First-principles data

V2WRh5 (space group Pbam) | r2SCAN | width of hyperbolic range: 0.00 eV | mean interband ε2 from 800 to 2500 nm: 87
tetragonal La5Cu4Zn (space group P4/mmm) | r2SCAN | width of hyperbolic range: 0.00 eV | mean interband ε2 from 800 to 2500 nm: 24
orthorhombic Pt3In2Sn (space group Cmcm) | r2SCAN | width of hyperbolic range: 0.00 eV | mean interband ε2 from 800 to 2500 nm: 16
tetragonal ThSc4Mg3 (space group P4/mmm) | r2SCAN | width of hyperbolic range: 0.00 eV | mean interband ε2 from 800 to 2500 nm: 39
monoclinic Ca2Au7Sn2 (space group C2/m) | r2SCAN | width of hyperbolic range: 0.00 eV | mean interband ε2 from 800 to 2500 nm: 42
monoclinic Ag2Sb (space group C2/m) | r2SCAN | width of hyperbolic range: 0.00 eV | mean interband ε2 from 800 to 2500 nm: 32
tetragonal YNi4Zn2 (space group I4/mmm) | r2SCAN | width of hyperbolic range: 0.00 eV | mean interband ε2 from 800 to 2500 nm: 45
orthorhombic Sc4HfN5 (space group Immm) | r2SCAN | width of hyperbolic range: 0.00 eV | mean interband ε2 from 800 to 2500 nm: 0.95
monoclinic AgZnIn3 (space group P2_1/m) | r2SCAN | width of hyperbolic range: 0.00 eV | mean interband ε2 from 800 to 2500 nm: 74
tetragonal Ca2Rh4ZnSb3 (space group P-4m2) | r2SCAN | width of hyperbolic range: 0.00 eV | mean interband ε2 from 800 to 2500 nm: 33
Ti10In3Sb3 (space group P-62m) | r2SCAN | width of hyperbolic range: 0.00 eV | mean interband ε2 from 800 to 2500 nm: 35
LaAgAl (space group C2/m) | r2SCAN | width of hyperbolic range: 0.00 eV | mean interband ε2 from 800 to 2500 nm: 30